compound & functional & remark & static dielectric constant ε_0 \\
\hline
a-(Ta2O5)0.52(Al2O3)0.25(La2O3)0.23 & DFT (r2SCAN) & a learned potential made the glass & 17.145 \\
a-Si0.51B0.25Zr0.24O1.272N0.402 & DFT (r2SCAN) & a learned potential made the glass & 7.903 \\